At the HSE06 with spin–orbit coupling level, hole carriers in calcium niobium oxynitride (CaNbO2N) (Pmc21, orthorhombic) shows a maximum PF/τ at 300 K of 15 ×10¹⁰ W/(m K² s), a maximum PF/τ at 600 K of 36 ×10¹⁰ W/(m K² s) and a maximum PF/τ at 900 K of 51 ×10¹⁰ W/(m K² s).